Computed values

Compound & Symmetry & Functional & Result \\
\hline
CdZn2BiSb & P-3m1, no. 164 & r²SCAN & unit cell volume 250.6 Å³; number of formula units Z 2; volume per atom 25.06 Å³ \\
CaTi4O8 & R-3m & GGA-PBEsol & unit cell volume (hexagonal axes) 498.4 Å³; number of formula units Z 3 \\